Computed values

- rhombohedral ZrAl$_{8}$C$_{7}$ in No. 166: r2SCAN specific heat c at T = 300 K 0.700 kJ/(kg K)
- YAlO$_{3}$ perovskite: r2SCAN specific heat c at T = 300 K 0.559 kJ/(kg K)
- layered perovskite Sr$_{2}$TiO$_{4}$: r2SCAN specific heat c at T = 300 K 0.509 kJ/(kg K)
- cubic diamond (C): r2SCAN specific heat c at T = 300 K 0.511 kJ/(kg K)
- chalcopyrite MgSiP$_{2}$ in No. 122: r2SCAN specific heat c at T = 300 K 0.727 kJ/(kg K)
- AgAlTe2 in I-42d: r²SCAN+rVV10 specific heat c at T = 300 K 0.243 kJ/(kg K)
- triclinic Ba$_{2}$P$_{2}$TeO$_{9}$ in No. 2: r2SCAN specific heat c at T = 300 K 0.412 kJ/(kg K)
- orthorhombic Ti$_{3}$GeO$_{8}$ in No. 21: r2SCAN specific heat c at T = 300 K 0.636 kJ/(kg K)
- orthorhombic ScAlN$_{2}$ in No. 26: r2SCAN specific heat c at T = 300 K 0.684 kJ/(kg K)
- α-NbO$_{2}$: r2SCAN specific heat c at T = 300 K 0.461 kJ/(kg K)
- tetragonal Cu$_{4}$TiS$_{4}$ in No. 121: r2SCAN specific heat c at T = 300 K 0.480 kJ/(kg K)
- Ag2ZnSiS4 in Pc: r2SCAN specific heat c at T = 300 K 0.410 kJ/(kg K)